Computed values

Calculations on Ta₂CSe₂ [P3̄m1, No. 164] with r²SCAN+rVV10 yield a magnetization M of 0.00 μB/atom.

Calculations on CuCr2O7 [C2] with r²SCAN+U yield a mass density of 3.46 g/cm3 and an energy relative to competing phases of 24 meV/atom.

With revPBE, we obtain for hcp Ag [P63/mmc] (+1% uniaxial strain along [1-100]) a density of electronic states g(E) within roughly 0.2 eV on either side of the Fermi level of 0.290 states/eV per atom, a ⟨vF⟩ of 13.38 10⁵ m/s, an intraband plasma frequency ωp (isotropic average) of 8.902 eV, a bulk resistivity × MFP, directional mean of 8.805 10⁻¹⁶ Ω m² and an axial stress under uniaxial loading (tensile positive) of 0.921 GPa. As measured, unstrained Ag (Fm-3m) has a plasma energy of 9.1 eV (Drude model parameter).

Calculations on orthorhombic Ca₂Si with r²SCAN+rVV10 yield a cell volume per atom of 27.2 A^3/atom.

Calculations on SbTaCl₈ [Cmmm, No. 65] (at 0.5 GPa) with RPBE yield a theoretical VBM–CBM gap of 1.09 eV.

Calculations on Cs₂KHF₂ [I4/mmm, No. 139] with DFT-HSE06 yield a theoretical direct band gap of 4.77 eV.

Calculations on Cs₂TlMoF₆ [Fm3̄m, No. 225] with DFT-r2SCAN yield a heat of formation of -2.70 eV atom⁻¹.

Calculations on NbV₃Fe₄Sb₄ [P4̄3m, No. 215] with PET-OMAD-S (machine-learned potential) yield a cell volume per atom of 16.0 A^3/atom.

Calculations on K3Li4Fe2S6 [C2/m] with DFT-r2SCAN yield a largest site-resolved magnetic moment of 3.46 μB, a volume magnetization μ0M of 0.00 T and an energy gain of the FM state over the most stable alternative spin configuration of -11 meV per magnetic atom.

Calculations on Li [Im3̄m, No. 229] (-2.25% biaxial strain in the (111) plane, other dimensions held) with DFT-PBEsol (remark: doubtful: differences from other cells or methods may come from unequal k-meshes, smearings or other settings) yield a room-temperature resistivity of 11.7 μΩ cm. In the lab, unstrained Li (Im-3m) shows a resistivity of 8.55 μΩ cm (DC).

With DFT-r2SCAN, we obtain for the (10-12) surface of LaNiGe [P-6m2] (no spin) an E_surf of 1.23 J m⁻².

With G0W0@r²SCAN, we obtain for CsInSiF₆ [F4̄3m, No. 216] a theoretical difference between the direct and fundamental G0W0 band gaps without excitonic effects of 0.21 eV.